First-principles data

With HSE06, we obtain for Ca4Sb6O13 (space group Amm2) a volume of the unit cell (Z = 2) of 731.4 Å³. Calculations on GaAlN2 (space group Cm) with MACE-MPA-0 (machine-learned potential) yield a unit-cell volume of 179.0 Å³, a number of formula units Z of 4 and a volume per atom of 11.18 Å³.